We ran r²SCAN on PtAgAu4 [Cmmm, No. 65] and found that its unscreened plasma frequency is 6.56 eV, its vF,rms is 10.2 ×10⁵ m/s, its figure of merit ρ0λ is 12.2 ×10⁻¹⁶ Ω m², its min. plasma freq. is 6.11 eV, its maximum plasma frequency is 6.79 eV and its ρ0λ along the best axis is 11.3 ×10⁻¹⁶ Ω m².
We ran r²SCAN on Sr2MgAl3Ge4 [P-4m2, No. 115] and found that its unscreened plasma frequency is 5.37 eV, its vF,rms is 9.55 ×10⁵ m/s, its figure of merit ρ0λ is 17.9 ×10⁻¹⁶ Ω m², its min. plasma freq. is 1.55 eV, its maximum plasma frequency is 6.48 eV and its ρ0λ along the best axis is 12.6 ×10⁻¹⁶ Ω m².
We ran r²SCAN on AgAu14Ga [Amm2, No. 38] and found that its unscreened plasma frequency is 6.20 eV, its vF,rms is 9.38 ×10⁵ m/s, its figure of merit ρ0λ is 12.8 ×10⁻¹⁶ Ω m², its min. plasma freq. is 5.90 eV, its maximum plasma frequency is 6.58 eV and its ρ0λ along the best axis is 12.0 ×10⁻¹⁶ Ω m².
We ran r²SCAN on Ca8MgZn2 [C2/m] and found that its unscreened plasma frequency is 2.54 eV, its vF,rms is 3.41 ×10⁵ m/s, its figure of merit ρ0λ is 28.8 ×10⁻¹⁶ Ω m², its min. plasma freq. is 2.25 eV, its maximum plasma frequency is 2.88 eV and its ρ0λ along the best axis is 24.9 ×10⁻¹⁶ Ω m².
We ran r²SCAN on ThTc2Si2 [I4/mmm] and found that its unscreened plasma frequency is 4.40 eV, its vF,rms is 3.83 ×10⁵ m/s, its figure of merit ρ0λ is 10.7 ×10⁻¹⁶ Ω m², its min. plasma freq. is 4.01 eV, its maximum plasma frequency is 5.10 eV and its ρ0λ along the best axis is 7.90 ×10⁻¹⁶ Ω m².
We ran r²SCAN on La3Ta2As2N4 [I4/mmm] and found that its unscreened plasma frequency is 2.23 eV, its vF,rms is 5.16 ×10⁵ m/s, its figure of merit ρ0λ is 51.7 ×10⁻¹⁶ Ω m², its min. plasma freq. is 0.30 eV, its maximum plasma frequency is 2.72 eV and its ρ0λ along the best axis is 34.7 ×10⁻¹⁶ Ω m².
We ran r²SCAN on Ir6Ga3Sn2B2 [P-62m, No. 189] and found that its unscreened plasma frequency is 3.78 eV, its vF,rms is 5.79 ×10⁵ m/s, its figure of merit ρ0λ is 21.1 ×10⁻¹⁶ Ω m², its min. plasma freq. is 3.14 eV, its maximum plasma frequency is 4.81 eV and its ρ0λ along the best axis is 12.4 ×10⁻¹⁶ Ω m².
When SrAuIn [P-6m2] is calculated with r²SCAN, the unscreened plasma frequency is 5.12 eV, the vF,rms is 7.26 ×10⁵ m/s, the figure of merit ρ0λ is 14.6 ×10⁻¹⁶ Ω m², the min. plasma freq. is 4.99 eV, the maximum plasma frequency is 5.19 eV and the ρ0λ along the best axis is 14.4 ×10⁻¹⁶ Ω m².
When Y2ScPt2In3 [Amm2, No. 38] is calculated with r²SCAN, the unscreened plasma frequency is 3.88 eV, the vF,rms is 4.87 ×10⁵ m/s, the figure of merit ρ0λ is 17.3 ×10⁻¹⁶ Ω m², the min. plasma freq. is 2.80 eV, the maximum plasma frequency is 5.34 eV and the ρ0λ along the best axis is 9.90 ×10⁻¹⁶ Ω m².
When V2CoNiIr2Al2 [P-4m2, No. 115] is calculated with r²SCAN, the unscreened plasma frequency is 2.85 eV, the vF,rms is 2.73 ×10⁵ m/s, the figure of merit ρ0λ is 19.2 ×10⁻¹⁶ Ω m², the min. plasma freq. is 2.57 eV, the maximum plasma frequency is 3.35 eV and the ρ0λ along the best axis is 14.5 ×10⁻¹⁶ Ω m².
When Sr2PtSn6 [Amm2, No. 38] is calculated with r²SCAN, the unscreened plasma frequency is 4.44 eV, the vF,rms is 7.56 ×10⁵ m/s, the figure of merit ρ0λ is 20.2 ×10⁻¹⁶ Ω m², the min. plasma freq. is 1.63 eV, the maximum plasma frequency is 5.48 eV and the ρ0λ along the best axis is 13.7 ×10⁻¹⁶ Ω m².
We ran r²SCAN on Pd2CuIn [Pmmn] and found that its unscreened plasma frequency is 6.94 eV, its vF,rms is 9.86 ×10⁵ m/s, its figure of merit ρ0λ is 10.3 ×10⁻¹⁶ Ω m², its min. plasma freq. is 5.71 eV, its maximum plasma frequency is 7.58 eV and its ρ0λ along the best axis is 8.52 ×10⁻¹⁶ Ω m².
We ran r²SCAN on CaLa3Au2 [Pmc21, No. 26] and found that its unscreened plasma frequency is 2.25 eV, its vF,rms is 2.32 ×10⁵ m/s, its figure of merit ρ0λ is 24.5 ×10⁻¹⁶ Ω m², its min. plasma freq. is 1.99 eV, its maximum plasma frequency is 2.47 eV and its ρ0λ along the best axis is 20.5 ×10⁻¹⁶ Ω m².
We ran r²SCAN on Y4IrGa3 [Pmm2, No. 25] and found that its unscreened plasma frequency is 2.79 eV, its vF,rms is 3.02 ×10⁵ m/s, its figure of merit ρ0λ is 20.2 ×10⁻¹⁶ Ω m², its min. plasma freq. is 1.32 eV, its maximum plasma frequency is 3.61 eV and its ρ0λ along the best axis is 12.6 ×10⁻¹⁶ Ω m².
When ScGa [Pm-3m, No. 221] is calculated with r²SCAN, the unscreened plasma frequency is 3.82 eV, the vF,rms is 5.10 ×10⁵ m/s and the figure of merit ρ0λ is 19.9 ×10⁻¹⁶ Ω m².
When Mn3Co2 [R-3m, No. 166] is calculated with r²SCAN, the unscreened plasma frequency is 2.60 eV, the vF,rms is 2.05 ×10⁵ m/s, the figure of merit ρ0λ is 17.0 ×10⁻¹⁶ Ω m², the min. plasma freq. is 2.20 eV, the maximum plasma frequency is 2.78 eV and the ρ0λ along the best axis is 15.6 ×10⁻¹⁶ Ω m².
We ran r²SCAN on Ag2BiSbSe4 [I-4m2, No. 119] and found that its unscreened plasma frequency is 1.21 eV, its vF,rms is 4.57 ×10⁵ m/s, its figure of merit ρ0λ is 168 ×10⁻¹⁶ Ω m², its min. plasma freq. is 0.55 eV, its maximum plasma frequency is 1.43 eV and its ρ0λ along the best axis is 124 ×10⁻¹⁶ Ω m².
When Y2RhBi [P21/m, No. 11] is calculated with r²SCAN+rVV10, the unscreened plasma frequency is 1.98 eV, the vF,rms is 4.37 ×10⁵ m/s, the figure of merit ρ0λ is 58.5 ×10⁻¹⁶ Ω m², the min. plasma freq. is 1.15 eV, the maximum plasma frequency is 2.51 eV and the ρ0λ along the best axis is 39.7 ×10⁻¹⁶ Ω m².
We ran r²SCAN on RhZn2Al [I-4m2, No. 119] and found that its unscreened plasma frequency is 5.20 eV, its vF,rms is 6.78 ×10⁵ m/s, its figure of merit ρ0λ is 12.7 ×10⁻¹⁶ Ω m², its min. plasma freq. is 4.45 eV, its maximum plasma frequency is 5.54 eV and its ρ0λ along the best axis is 11.2 ×10⁻¹⁶ Ω m².
We ran r²SCAN on LaYGaSi [Amm2, No. 38] and found that its unscreened plasma frequency is 2.87 eV, its vF,rms is 3.93 ×10⁵ m/s, its figure of merit ρ0λ is 25.1 ×10⁻¹⁶ Ω m², its min. plasma freq. is 2.01 eV, its maximum plasma frequency is 3.84 eV and its ρ0λ along the best axis is 15.6 ×10⁻¹⁶ Ω m².
We ran r²SCAN on CsCl-type VRu and found that its unscreened plasma frequency is 6.60 eV, its vF,rms is 4.81 ×10⁵ m/s, its figure of merit ρ0λ is 5.82 ×10⁻¹⁶ Ω m² and its degree of transport spin polarisation is 48 %.
When CuTi2Te4 [Fd-3m, No. 227] is calculated with r²SCAN+rVV10, the unscreened plasma frequency is 1.64 eV, the vF,rms is 2.30 ×10⁵ m/s, the figure of merit ρ0λ is 45.2 ×10⁻¹⁶ Ω m² and the degree of transport spin polarisation is 76 %.
When LaPd3Ga [Imma, No. 74] is calculated with r²SCAN, the unscreened plasma frequency is 3.63 eV, the vF,rms is 4.85 ×10⁵ m/s, the figure of merit ρ0λ is 19.0 ×10⁻¹⁶ Ω m², the min. plasma freq. is 2.90 eV, the maximum plasma frequency is 4.35 eV and the ρ0λ along the best axis is 13.2 ×10⁻¹⁶ Ω m².
When Hf4AuPN2 [P-6m2, No. 187] is calculated with r²SCAN, the unscreened plasma frequency is 3.44 eV, the vF,rms is 5.07 ×10⁵ m/s, the figure of merit ρ0λ is 22.5 ×10⁻¹⁶ Ω m², the min. plasma freq. is 2.04 eV, the maximum plasma frequency is 3.96 eV and the ρ0λ along the best axis is 17.8 ×10⁻¹⁶ Ω m².
When Ti6CuSb2 [P-62m] is calculated with r²SCAN, the unscreened plasma frequency is 2.36 eV, the vF,rms is 2.24 ×10⁵ m/s, the figure of merit ρ0λ is 20.8 ×10⁻¹⁶ Ω m², the min. plasma freq. is 1.22 eV, the maximum plasma frequency is 3.70 eV and the ρ0λ along the best axis is 8.77 ×10⁻¹⁶ Ω m².
When La3Rh7P4 [C2/m, No. 12] is calculated with r²SCAN, the unscreened plasma frequency is 2.30 eV, the vF,rms is 2.29 ×10⁵ m/s, the figure of merit ρ0λ is 23.3 ×10⁻¹⁶ Ω m², the min. plasma freq. is 2.24 eV, the maximum plasma frequency is 2.43 eV and the ρ0λ along the best axis is 19.9 ×10⁻¹⁶ Ω m².
We ran r²SCAN on InTi4N2S [P-6m2, No. 187] and found that its unscreened plasma frequency is 3.67 eV, its vF,rms is 3.61 ×10⁵ m/s, its figure of merit ρ0λ is 14.2 ×10⁻¹⁶ Ω m², its min. plasma freq. is 2.90 eV, its maximum plasma frequency is 4.00 eV and its ρ0λ along the best axis is 11.9 ×10⁻¹⁶ Ω m².
When SrMg2Al2 [I4/mmm, No. 139] is calculated with r²SCAN, the unscreened plasma frequency is 4.87 eV, the vF,rms is 6.83 ×10⁵ m/s, the figure of merit ρ0λ is 15.0 ×10⁻¹⁶ Ω m², the min. plasma freq. is 4.63 eV, the maximum plasma frequency is 5.33 eV and the ρ0λ along the best axis is 12.3 ×10⁻¹⁶ Ω m².
When LaC [C2/m, No. 12] is calculated with r²SCAN+rVV10, the unscreened plasma frequency is 2.97 eV, the vF,rms is 4.04 ×10⁵ m/s, the figure of merit ρ0λ is 23.9 ×10⁻¹⁶ Ω m², the min. plasma freq. is 2.48 eV, the maximum plasma frequency is 3.57 eV and the ρ0λ along the best axis is 18.1 ×10⁻¹⁶ Ω m².
When La3Pd4Ge2Si2 [Immm, No. 71] is calculated with r²SCAN, the unscreened plasma frequency is 3.37 eV, the vF,rms is 3.64 ×10⁵ m/s, the figure of merit ρ0λ is 17.6 ×10⁻¹⁶ Ω m², the min. plasma freq. is 2.69 eV, the maximum plasma frequency is 3.80 eV and the ρ0λ along the best axis is 13.6 ×10⁻¹⁶ Ω m².
When Sc3Zr2Si3 [P63/mcm, No. 193] is calculated with r²SCAN, the unscreened plasma frequency is 2.78 eV, the vF,rms is 2.64 ×10⁵ m/s, the figure of merit ρ0λ is 18.3 ×10⁻¹⁶ Ω m², the min. plasma freq. is 2.50 eV, the maximum plasma frequency is 3.26 eV and the ρ0λ along the best axis is 13.8 ×10⁻¹⁶ Ω m².
When K3YbAt6 [C2, No. 5] is calculated with r²SCAN+rVV10, the unscreened plasma frequency is 0.34 eV, the vF,rms is 0.88 ×10⁵ m/s, the figure of merit ρ0λ is 446 ×10⁻¹⁶ Ω m², the min. plasma freq. is 0.18 eV, the maximum plasma frequency is 0.48 eV and the ρ0λ along the best axis is 245 ×10⁻¹⁶ Ω m².